First-principles data

Task: estimate the DFT (r2SCAN) result for Al₂Pt₂Ce [No. 129].
Answer: ΔE_f -1.2 eV per atom

Task: estimate the hybrid DFT (HSE06) result for alpha-B₆O.
Answer: ΔE_f -0.7 eV per atom

Task: estimate the hybrid DFT (HSE06) result for TiZrZn2 [P4/mmm].
Answer: ΔE_f -0.2 eV per atom

Task: estimate the r2SCAN+rVV10 result for C₆H₂₂N₂O₆P₂ [No. 14] (remark: doubtful: it includes the strain energy of another functional's geometry).
Answer: ΔE_f -0.7 eV per atom

Q: What does DFT (PBEsol) give for V₃BC₃ [No. 44]?
A: The ΔE_f is -0.1 eV per atom.

Q: What does DFT (r2SCAN) give for Pt2IrO6 [Pbcn]?
A: The ΔE_f is -0.7 eV per atom.

Task: estimate the DFT (r2SCAN) result for Dy3Ni2Ge3 [Cmcm].
Answer: ΔE_f -0.9 eV per atom

Task: estimate the hybrid DFT (HSE06) result for Ta₆S [No. 2].
Answer: ΔE_f -0.4 eV per atom

Q: What does DFT-LDA give for TiNbZrGe₂ [No. 65] (remark: doubtful: it includes the strain energy of another functional's geometry)?
A: The ΔE_f is -0.7 eV per atom.

Q: What does DFT (r2SCAN) give for Ca4SnSiO8 [Cmmm]?
A: The ΔE_f is -2.9 eV per atom.

Q: What does AM05 give for Rb4IBr3F4 [Amm2] (remark: doubtful: it includes the strain energy of another functional's geometry)?
A: The ΔE_f is -1.8 eV per atom.

Q: What does DFT (r2SCAN) give for Y2Pd5Pt [Pbam]?
A: The ΔE_f is -0.9 eV per atom.

Q: What does DFT (r2SCAN) give for RbNiC₂N₂Cl [No. 139]?
A: The ΔE_f is -0.5 eV per atom.

Q: What does DFT (PBEsol) give for InTi₇ [No. 225]?
A: The ΔE_f is 0.0 eV per atom.

Q: What does vdW-DF3-opt1 give for Ti3Cu4Si2 [P-62m]?
A: The ΔE_f is -0.4 eV per atom.

Task: estimate the DFT (PBEsol) result for Ga₂Mg₃O₆ [No. 160].
Answer: ΔE_f -2.3 eV per atom

Task: estimate the BLYP result for IrNaRb₂Cl₆ [No. 164] (remark: doubtful: it includes the strain energy of another functional's geometry).
Answer: ΔE_f -1.5 eV per atom

Q: What does DFT-LDA give for ZnAs₂ [No. 205]?
A: The ΔE_f is 0.1 eV per atom.
Experiment gives ZnAs2 (P21/c) a formation enthalpy of -10 kcal/mol (298 K).

Task: estimate the DFT (r2SCAN) result for Pd₅Ca₂As₂ [No. 123].
Answer: ΔE_f -0.8 eV per atom

Task: estimate the r2SCAN+U result for TcFeO₃ [No. 9].
Answer: ΔE_f -1.6 eV per atom

Q: What does DFT (r2SCAN) give for Na7O2BrCl2 [I4/mmm]?
A: The ΔE_f is -1.7 eV per atom.

Task: estimate the DFT (r2SCAN) result for Sr3PbCu2O6 [P-1] (P-1 order with 39% unlike pairs).
Answer: ΔE_f -2.0 eV per atom

Q: What does DFT (r2SCAN) give for Pd₄Mg₉Sc₁₁ [No. 65]?
A: The ΔE_f is -0.4 eV per atom.

Q: What does r2SCAN+rVV10 give for Ba2RhPd3Bi4 [P-4m2]?
A: The ΔE_f is -0.6 eV per atom.